Calculated properties

Si2BAs [I-42d] by r2SCAN + spin-orbit coupling (remark: The undoped crystal's own electrons and holes change the coefficient by 10 μV/K or more up to 10¹⁸ per cm³ at 300 K, up to 10¹⁹ at 600 K and up to 10²⁰ at 900 K, and the second set's often at heavier doping and lower temperature too. Those values hang on the gap, and on giving electrons and holes the same relaxation time. r2SCAN usually makes a gap too narrow. HSE06 gives these bands a gap of 0.58 eV) -> intrinsic conductivity per unit relaxation time (σ/τ) at room temperature 0.023 ×10¹⁸ per Ω m s, intrinsic conductivity per unit relaxation time (σ/τ) at T = 600 K 0.71 ×10¹⁸ per Ω m s, intrinsic conductivity per unit relaxation time (σ/τ) at T = 900 K 2.9 ×10¹⁸ per Ω m s
barium ditelluride [I4/mcm] by HSE06 + spin-orbit coupling -> σa/τ (undoped, 600 K) 0.00041 ×10¹⁸ per Ω m s, σa/τ (undoped, 900 K) 0.024 ×10¹⁸ per Ω m s, intrinsic σ/τ along c at 600 K 7.2e-05 ×10¹⁸ per Ω m s, intrinsic σ/τ along c at 900 K 0.0037 ×10¹⁸ per Ω m s
β-MgAgSb [P4/nmm] by HSE06 + spin-orbit coupling -> σa/τ (undoped, 300 K) 100 ×10¹⁸ per Ω m s, σa/τ (undoped, 600 K) 110 ×10¹⁸ per Ω m s, σa/τ (undoped, 900 K) 110 ×10¹⁸ per Ω m s, intrinsic σ/τ along c at room temperature 83 ×10¹⁸ per Ω m s, intrinsic σ/τ along c at 600 K 83 ×10¹⁸ per Ω m s, intrinsic σ/τ along c at 900 K 85 ×10¹⁸ per Ω m s
SrSnOTe [Pnma] by r2SCAN + spin-orbit coupling -> intrinsic conductivity per unit relaxation time (σ/τ) at T = 600 K 5e-05 ×10¹⁸ per Ω m s, intrinsic conductivity per unit relaxation time (σ/τ) at T = 900 K 0.0052 ×10¹⁸ per Ω m s
1T-platinum(IV) sulfide by HSE06 + spin-orbit coupling -> intrinsic conductivity per unit relaxation time (σ/τ) at T = 600 K 5.6e-05 ×10¹⁸ per Ω m s, intrinsic conductivity per unit relaxation time (σ/τ) at T = 900 K 0.0077 ×10¹⁸ per Ω m s
SrAuScSe3 [P21/m] by HSE06 + spin-orbit coupling -> relaxation-time-normalized electrical conductivity of the undoped crystal along its most conductive axis at room temperature 0.00016 ×10¹⁸ per Ω m s, relaxation-time-normalized electrical conductivity of the undoped crystal along its most conductive axis at 600 K 0.059 ×10¹⁸ per Ω m s, relaxation-time-normalized electrical conductivity of the undoped crystal along its most conductive axis at 900 K 0.52 ×10¹⁸ per Ω m s, σ/τ (no doping, second principal direction, T = 300 K) 8.5e-05 ×10¹⁸ per Ω m s, σ/τ (no doping, second principal direction, T = 600 K) 0.036 ×10¹⁸ per Ω m s, σ/τ (no doping, second principal direction, T = 900 K) 0.34 ×10¹⁸ per Ω m s
Sn3SeS3 [P21/m] by r2SCAN + spin-orbit coupling (remark: The undoped crystal's own electrons and holes change the coefficient by 10 μV/K or more up to 10¹⁹ per cm³ at 300 K, up to 10²⁰ at 600 K and up to 10²⁰ at 900 K, and the second set's often at heavier doping and lower temperature too. Those values, of which some even have their sign reversed, hang on the overlap, and on giving electrons and holes the same relaxation time. r2SCAN can close a real gap. HSE06 gives these bands a gap of 0.20 eV) -> relaxation-time-normalized electrical conductivity of the undoped crystal along its most conductive axis at room temperature 3.5 ×10¹⁸ per Ω m s, relaxation-time-normalized electrical conductivity of the undoped crystal along its most conductive axis at 600 K 6.5 ×10¹⁸ per Ω m s, relaxation-time-normalized electrical conductivity of the undoped crystal along its most conductive axis at 900 K 9.4 ×10¹⁸ per Ω m s, σ/τ (no doping, second principal direction, T = 300 K) 1.5 ×10¹⁸ per Ω m s, σ/τ (no doping, second principal direction, T = 600 K) 4.4 ×10¹⁸ per Ω m s, σ/τ (no doping, second principal direction, T = 900 K) 9.1 ×10¹⁸ per Ω m s
α-cesium tin tribromide by r2SCAN + spin-orbit coupling (remark: The undoped crystal's own electrons and holes change the coefficient by 10 μV/K or more up to 10¹⁸ per cm³ at 600 K and up to 10¹⁸ at 900 K, and the second set's often at heavier doping and lower temperature too. Those values hang on the gap, and on giving electrons and holes the same relaxation time. r2SCAN usually makes a gap too narrow. HSE06 gives these bands a gap of 0.34 eV) -> intrinsic conductivity per unit relaxation time (σ/τ) at room temperature 0.024 ×10¹⁸ per Ω m s, intrinsic conductivity per unit relaxation time (σ/τ) at T = 600 K 0.22 ×10¹⁸ per Ω m s, intrinsic conductivity per unit relaxation time (σ/τ) at T = 900 K 0.66 ×10¹⁸ per Ω m s
SrAlGeF [P4/nmm] by HSE06 + spin-orbit coupling -> σa/τ (undoped, 300 K) 22 ×10¹⁸ per Ω m s, σa/τ (undoped, 600 K) 31 ×10¹⁸ per Ω m s, σa/τ (undoped, 900 K) 39 ×10¹⁸ per Ω m s
FeSi-type RhSn by HSE06 + spin-orbit coupling -> intrinsic conductivity per unit relaxation time (σ/τ) at room temperature 71 ×10¹⁸ per Ω m s, intrinsic conductivity per unit relaxation time (σ/τ) at T = 600 K 73 ×10¹⁸ per Ω m s, intrinsic conductivity per unit relaxation time (σ/τ) at T = 900 K 78 ×10¹⁸ per Ω m s
ordered SnSe1.5S0.5 [P-1] by HSE06 + spin-orbit coupling -> relaxation-time-normalized electrical conductivity of the undoped crystal along its most conductive axis at 600 K 0.00052 ×10¹⁸ per Ω m s, relaxation-time-normalized electrical conductivity of the undoped crystal along its most conductive axis at 900 K 0.032 ×10¹⁸ per Ω m s, σ/τ (no doping, second principal direction, T = 600 K) 0.00047 ×10¹⁸ per Ω m s, σ/τ (no doping, second principal direction, T = 900 K) 0.029 ×10¹⁸ per Ω m s, undoped electrical conductivity normalised by relaxation time τ (third principal axis, 600 K) 0.00031 ×10¹⁸ per Ω m s, undoped electrical conductivity normalised by relaxation time τ (third principal axis, 900 K) 0.019 ×10¹⁸ per Ω m s
ordered Bi2Te2.5Se0.5 [C2/m] by r2SCAN + spin-orbit coupling (remark: The undoped crystal's own electrons and holes change the coefficient by 10 μV/K or more up to 10²¹ per cm³ at 300 K, up to 10²¹ at 600 K and up to 10²¹ at 900 K, and the second set's often at heavier doping and lower temperature too. Those values, of which some even have their sign reversed, hang on the overlap, and on giving electrons and holes the same relaxation time. r2SCAN can close a real gap. HSE06 gives these bands no gap) -> undoped electrical conductivity normalised by relaxation time τ (third principal axis, 300 K) 3.5 ×10¹⁸ per Ω m s, undoped electrical conductivity normalised by relaxation time τ (third principal axis, 600 K) 4.6 ×10¹⁸ per Ω m s, undoped electrical conductivity normalised by relaxation time τ (third principal axis, 900 K) 5.9 ×10¹⁸ per Ω m s
copper tin arsenide CuSn2As3 [Cc] by r2SCAN + spin-orbit coupling (remark: The undoped crystal's own electrons and holes change the coefficient by 10 μV/K or more up to 10¹⁹ per cm³ at 300 K, up to 10²⁰ at 600 K and up to 10²⁰ at 900 K, and the second set's often at heavier doping and lower temperature too. Those values, of which some even have their sign reversed, hang on the overlap, and on giving electrons and holes the same relaxation time. r2SCAN can close a real gap) -> relaxation-time-normalized electrical conductivity of the undoped crystal along its most conductive axis at room temperature 4.4 ×10¹⁸ per Ω m s, relaxation-time-normalized electrical conductivity of the undoped crystal along its most conductive axis at 600 K 11 ×10¹⁸ per Ω m s, relaxation-time-normalized electrical conductivity of the undoped crystal along its most conductive axis at 900 K 18 ×10¹⁸ per Ω m s, σ/τ (no doping, second principal direction, T = 300 K) 2.1 ×10¹⁸ per Ω m s, σ/τ (no doping, second principal direction, T = 600 K) 6.2 ×10¹⁸ per Ω m s, σ/τ (no doping, second principal direction, T = 900 K) 12 ×10¹⁸ per Ω m s
tetragonal indium sulphide by r2SCAN + spin-orbit coupling -> intrinsic conductivity per unit relaxation time (σ/τ) at T = 900 K 0.0017 ×10¹⁸ per Ω m s
AsTeSe3 [P21/m] by HSE06 + spin-orbit coupling -> relaxation-time-normalized electrical conductivity of the undoped crystal along its most conductive axis at room temperature 170 ×10¹⁸ per Ω m s, relaxation-time-normalized electrical conductivity of the undoped crystal along its most conductive axis at 600 K 170 ×10¹⁸ per Ω m s, relaxation-time-normalized electrical conductivity of the undoped crystal along its most conductive axis at 900 K 170 ×10¹⁸ per Ω m s, σ/τ (no doping, second principal direction, T = 300 K) 120 ×10¹⁸ per Ω m s, σ/τ (no doping, second principal direction, T = 600 K) 120 ×10¹⁸ per Ω m s, σ/τ (no doping, second principal direction, T = 900 K) 110 ×10¹⁸ per Ω m s
lithium scandium sulfide LiScS2 [R-3m] by r2SCAN + spin-orbit coupling -> intrinsic conductivity per unit relaxation time (σ/τ) at T = 900 K 0.00015 ×10¹⁸ per Ω m s
intermetallic TmAgSn [P63mc] by r2SCAN + spin-orbit coupling (remark: The undoped crystal's own electrons and holes change the coefficient by 10 μV/K or more up to 10²⁰ per cm³ at 300 K, up to 10²¹ at 600 K and up to 10²¹ at 900 K, and the second set's often at heavier doping and lower temperature too. Those values, of which some even have their sign reversed, hang on the overlap, and on giving electrons and holes the same relaxation time. r2SCAN can close a real gap. In the DFT code and without spin-orbit coupling, HSE06 gives these bands no gap) -> intrinsic conductivity per unit relaxation time (σ/τ) at room temperature 86 ×10¹⁸ per Ω m s, intrinsic conductivity per unit relaxation time (σ/τ) at T = 600 K 86 ×10¹⁸ per Ω m s, intrinsic conductivity per unit relaxation time (σ/τ) at T = 900 K 86 ×10¹⁸ per Ω m s
bismuth magnesium sulfide Bi2MgS4 [C2/m] by r2SCAN + spin-orbit coupling -> relaxation-time-normalized electrical conductivity of the undoped crystal along its most conductive axis at 900 K 0.0024 ×10¹⁸ per Ω m s, σ/τ (no doping, second principal direction, T = 900 K) 0.00074 ×10¹⁸ per Ω m s, undoped electrical conductivity normalised by relaxation time τ (third principal axis, 900 K) 0.00052 ×10¹⁸ per Ω m s
calcium phosphide Ca5P8 [C2/m] by HSE06 + spin-orbit coupling -> relaxation-time-normalized electrical conductivity of the undoped crystal along its most conductive axis at 900 K 0.00015 ×10¹⁸ per Ω m s, σ/τ (no doping, second principal direction, T = 900 K) 0.00014 ×10¹⁸ per Ω m s, undoped electrical conductivity normalised by relaxation time τ (third principal axis, 900 K) 2.9e-05 ×10¹⁸ per Ω m s
PbP7 [P21/c] by r2SCAN + spin-orbit coupling (remark: The undoped crystal's own electrons and holes change the coefficient by 10 μV/K or more up to 10¹⁸ per cm³ at 900 K, and the second set's often at heavier doping and lower temperature too. Those values hang on the gap, and on giving electrons and holes the same relaxation time. r2SCAN usually makes a gap too narrow. HSE06 gives these bands a gap of 1.21 eV) -> relaxation-time-normalized electrical conductivity of the undoped crystal along its most conductive axis at 600 K 0.0024 ×10¹⁸ per Ω m s, relaxation-time-normalized electrical conductivity of the undoped crystal along its most conductive axis at 900 K 0.084 ×10¹⁸ per Ω m s, σ/τ (no doping, second principal direction, T = 600 K) 0.0014 ×10¹⁸ per Ω m s, σ/τ (no doping, second principal direction, T = 900 K) 0.041 ×10¹⁸ per Ω m s, undoped electrical conductivity normalised by relaxation time τ (third principal axis, 600 K) 0.00038 ×10¹⁸ per Ω m s, undoped electrical conductivity normalised by relaxation time τ (third principal axis, 900 K) 0.011 ×10¹⁸ per Ω m s
calcium silver vanadium oxide CaAg2V4O12 [P4/nbm] by r2SCAN + spin-orbit coupling (remark: The holes are so heavy that they may hop rather than move in bands, which the calculation assumes) -> intrinsic σ/τ along c at 900 K 2.4e-05 ×10¹⁸ per Ω m s
gallium sesquisulfide [R-3m] by r2SCAN + spin-orbit coupling (remark: The undoped crystal's own electrons and holes change the coefficient by 10 μV/K or more up to 10¹⁹ per cm³ at 600 K and up to 10²⁰ at 900 K, and the second set's often at heavier doping and lower temperature too. Those values, of which some even have their sign reversed, hang on the gap, and on giving electrons and holes the same relaxation time. r2SCAN usually makes a gap too narrow) -> σa/τ (undoped, 300 K) 0.00028 ×10¹⁸ per Ω m s, σa/τ (undoped, 600 K) 0.12 ×10¹⁸ per Ω m s, σa/τ (undoped, 900 K) 1.2 ×10¹⁸ per Ω m s, intrinsic σ/τ along c at room temperature 0.00037 ×10¹⁸ per Ω m s, intrinsic σ/τ along c at 600 K 0.13 ×10¹⁸ per Ω m s, intrinsic σ/τ along c at 900 K 1.0 ×10¹⁸ per Ω m s
indium tin sulfide In2SnS [I-42d] by HSE06 + spin-orbit coupling -> intrinsic conductivity per unit relaxation time (σ/τ) at room temperature 0.019 ×10¹⁸ per Ω m s, intrinsic conductivity per unit relaxation time (σ/τ) at T = 600 K 0.46 ×10¹⁸ per Ω m s, intrinsic conductivity per unit relaxation time (σ/τ) at T = 900 K 1.5 ×10¹⁸ per Ω m s
CuAu-ordered Ga2AsP [P-4m2] by r2SCAN + spin-orbit coupling -> intrinsic conductivity per unit relaxation time (σ/τ) at T = 900 K 0.00090 ×10¹⁸ per Ω m s